Simulation summary

According to Ziman's formula (on r2SCAN's electron-phonon coupling, with PBEsol's spin-orbit correction), Ti$_{2}$ReSi$_{6}$ (space group C222, No. 21) (spin-orbit: if heavy) has a rise of the phonon-limited resistivity with temperature at 300 K in r2SCAN, with any correction for spin-orbit coupling of 0.416 % per K.